{"compound": "monoclinic Rh2GaAl8", "space_group": "C2/m, #12", "method": "r2SCAN", "mean net atomic charge of Ga from Bader analysis [e]": -1.43}
{"compound": "UIBr2", "space_group": "Cmcm", "method": "r2SCAN+rVV10", "mean net atomic charge of U from Bader analysis [e]": 1.95, "mean net atomic charge of I from Bader analysis [e]": -0.58, "mean net atomic charge of Br from Bader analysis [e]": -0.68}
{"compound": "Na4BaBi2", "space_group": "R-3m", "method": "r2SCAN+rVV10", "mean net atomic charge of Na from Bader analysis [e]": 0.76, "mean net atomic charge of Ba from Bader analysis [e]": 1.26, "mean net atomic charge of Bi from Bader analysis [e]": -2.15}
{"compound": "hexagonal Sc2CSb", "space_group": "P63/mmc, #194", "method": "r2SCAN", "mean net atomic charge of Sc from Bader analysis [e]": 1.65, "mean net atomic charge of C from Bader analysis [e]": -2.25, "mean net atomic charge of Sb from Bader analysis [e]": -1.04}
{"compound": "orthorhombic Ti3NiPt2Ga2Al", "space_group": "Amm2, #38", "method": "r2SCAN", "mean net atomic charge of Ti from Bader analysis [e]": 1.45, "mean net atomic charge of Ni from Bader analysis [e]": -1.58, "mean net atomic charge of Pt from Bader analysis [e]": -2.09, "mean net atomic charge of Ga from Bader analysis [e]": -0.07, "mean net atomic charge of Al from Bader analysis [e]": 1.57}
{"compound": "Ta3Sn", "space_group": "P4/mmm", "method": "r2SCAN", "mean net atomic charge of Ta from Bader analysis [e]": 0.26, "mean net atomic charge of Sn from Bader analysis [e]": -0.78}
{"compound": "rhombohedral Cs4MnSb2Br12", "space_group": "R-3m, #166", "method": "r2SCAN+U+rVV10", "mean net atomic charge of Cs from Bader analysis [e]": 0.87, "mean net atomic charge of Mn from Bader analysis [e]": 1.35, "mean net atomic charge of Sb from Bader analysis [e]": 1.42, "mean net atomic charge of Br from Bader analysis [e]": -0.64}
{"compound": "monoclinic Ag3ZrBr2Cl6", "space_group": "C2/m, #12", "method": "r2SCAN+rVV10", "mean net atomic charge of Ag from Bader analysis [e]": 0.67, "mean net atomic charge of Zr from Bader analysis [e]": 2.44, "mean net atomic charge of Br from Bader analysis [e]": -0.38, "mean net atomic charge of Cl from Bader analysis [e]": -0.61}
{"compound": "tetragonal calcium zirconium oxide", "space_group": "I4/mcm, #140", "method": "r2SCAN", "mean net atomic charge of Ca from Bader analysis [e]": 1.63, "mean net atomic charge of Zr from Bader analysis [e]": 2.65, "mean net atomic charge of O from Bader analysis [e]": -1.43}
{"compound": "EuYbSn", "space_group": "P63/mmc", "method": "r2SCAN", "mean net atomic charge of Eu from Bader analysis [e]": 1.01, "mean net atomic charge of Yb from Bader analysis [e]": 1.17, "mean net atomic charge of Sn from Bader analysis [e]": -2.18}
{"compound": "MnFeSe2", "space_group": "P-4m2", "method": "r2SCAN+rVV10", "mean net atomic charge of Mn from Bader analysis [e]": 0.96, "mean net atomic charge of Fe from Bader analysis [e]": 0.77, "mean net atomic charge of Se from Bader analysis [e]": -0.87}
{"compound": "tetragonal U2CuSb4", "space_group": "P-4m2, #115", "method": "r2SCAN", "mean net atomic charge of U from Bader analysis [e]": 1.51, "mean net atomic charge of Cu from Bader analysis [e]": -0.32, "mean net atomic charge of Sb from Bader analysis [e]": -0.67}
{"compound": "Mo4FeB3", "space_group": "I4/mcm", "method": "r2SCAN", "mean net atomic charge of Mo from Bader analysis [e]": 0.65, "mean net atomic charge of Fe from Bader analysis [e]": 0.29, "mean net atomic charge of B from Bader analysis [e]": -0.97}
{"compound": "monoclinic Sr6RhIr", "space_group": "C2/m, #12", "method": "r2SCAN+rVV10", "mean net atomic charge of Sr from Bader analysis [e]": 0.93, "mean net atomic charge of Rh from Bader analysis [e]": -2.73, "mean net atomic charge of Ir from Bader analysis [e]": -2.86}
{"compound": "Y5Pd2Te2", "space_group": "Cmce", "method": "r2SCAN+rVV10", "mean net atomic charge of Y from Bader analysis [e]": 1.58, "mean net atomic charge of Pd from Bader analysis [e]": -2.37, "mean net atomic charge of Te from Bader analysis [e]": -1.57}
{"compound": "hexagonal quicklime", "space_group": "P63/mmc, #194", "method": "r2SCAN", "mean net atomic charge of Ca from Bader analysis [e]": 1.52, "mean net atomic charge of O from Bader analysis [e]": -1.52}
{"compound": "cubic Zr6Rh7Ga16", "space_group": "Fm-3m, #225", "method": "r2SCAN", "mean net atomic charge of Zr from Bader analysis [e]": 1.40, "mean net atomic charge of Rh from Bader analysis [e]": -1.17, "mean net atomic charge of Ga from Bader analysis [e]": -0.01}
{"compound": "GeI2", "space_group": "P63mc", "method": "r2SCAN+rVV10", "mean net atomic charge of Ge from Bader analysis [e]": 0.75, "mean net atomic charge of I from Bader analysis [e]": -0.37}
{"compound": "triclinic Sr4Pt9Al24", "space_group": "P-1, #2", "method": "r2SCAN", "mean net atomic charge of Sr from Bader analysis [e]": 1.25}